Computed values

Within r2SCAN meta-GGA, NaLi₂AlAs₂ (I4̄2d, No. 122) is found to have a magnetic moment of 0.00 μB per formula unit. BiScO₄ (P2/c, No. 13) was studied in r2SCANh, where its magnetic moment equals 0.00 μB per formula unit. Within DFT (PBEsol), iron tellurate (P4₂/mnm, No. 136) (remark: other calculations of this phase find no net moment) is found to have a magnetic moment of 2.63 μB per formula unit. AlTe₂ (R3̄m, No. 166) was studied in r2SCAN+rVV10, where its magnetic moment equals 0.00 μB per formula unit.